{"compound": "olivine-type Ca2SiSe4", "method": "r2SCAN+rVV10", "net magnetic moment per f.u. [μ_B]": 0.00}